formula	theory	remark	theoretical insulator gap [eV]
amorphous Al2Sr2O5 on SiGe	dielectric-dependent PBE0	a learned potential made the glass; this method failed its lab check	6.145
amorphous Dy0.7Al0.3O1.5 on 4H-SiC	dielectric-dependent PBE0	a learned potential made the glass; 4f levels left out	6.028
Zr₀.₈Er₀.₂O₁.₉/1L-MoS₂ interface	dielectric-dependent PBE0	a learned potential made the glass; this method failed its lab check; 4f levels left out	5.592